Calculated properties

formula & space group & system & method & calculated minimum direct band gap [eV] & measured \\
\hline
RbGaGeBrCl5 & P1 & - & HSE06 & 4.057 & - \\
monoclinic InSe (indium monoselenide) & C2/m, no. 12 & -3% uniaxial strain along [001] & r2SCAN+rVV10 & 1.647 & unstrained InSe (layered): smallest direct gap = 1.42 eV (optical) \\